DFT-r2SCAN predicts that V3O2 [P21/m] has a density of 5.91 g/cc, an energy relative to competing phases of 19 meV atom⁻¹, a cohesion energy of 5.73 eV per atom and a D(E_F) of 0.21 per eV per atom.

DFT-PBEsol gives cubic VFeBi [No. 216] a lowest zone-center optical phonon frequency (negative if imaginary) of 193.2 cm^-1 and a birefringence n_∥ − n_⊥ relative to the optic axis of 0.000.

DFT-PBE predicts that orthorhombic CuS has a net spin moment of 0.0 μ_B/atom.

r²SCAN+rVV10 predicts that tetragonal CsCdPO₄ [No. 82] has a calculated E_g^dir of 3.89 eV.

DFT-PBEsol gives rhombohedral NaNbO₃ [No. 161] (remark: doubtful) a harmonic average of the effective mass of holes over crystal directions of 3.279 m₀.

DFT-PBEsol gives half-Heusler MgPdSb [F-43m] a calculated E_g of 0.0 eV.

DFT-PBEsol predicts that cubic Ca₃SiN [No. 221] has a N(E) within ~0.2 eV of E_F of 0.757 states/eV per atom, a direction-averaged ω_p of 2.852 eV and a directionally averaged resistivity–mean free path product of 18.52 10⁻¹⁶ Ω m².

r²SCAN+U+rVV10, averaged at 300 K gives monoclinic SrMnBr₄ [No. 10] an average hole effective mass of 2.38 m₀.